Simulation summary

monoclinic GeMg2S3 (P21/m); HSE06+D3; calculated electronic band gap: 0.77 eV
orthorhombic Rh6VZn5 (Cmmm); DFT (r2SCAN); V–Rh nearest-neighbor distance: 2.54 Å; Rh–Zn nearest-neighbor distance: 2.56 Å
trigonal Cr2O8RhTl (P-3m1); DFT (r2SCAN); calculated electronic band gap: 1.27 eV
rhombohedral Cl6IrKNa2 (R3); r2SCAN+rVV10 shifted to the HSE06 gap; ordinary refractive index at 589 nm: 1.79; real part of the refractive index for E ∥ c at 589 nm: 1.80